DFT results

Within SevenNet-l3i5 (machine-learned potential), Al3GaC2O2 in Fmm2 is found to have a transverse acoustic velocity vT in polycrystalline form of 4.453 km/s and a θD from the mean sound velocity of 651.8 K.